First-principles data

Within r²SCAN, an In monovacancy complexed with a F-for-O substitution in bixbyite In2O3 (Ia-3, no. 206) is found to have a binding energy (positive if they attract) (F_O(+1) + v_In(-3) → F_O–v_In(-2)) of 1.72 eV.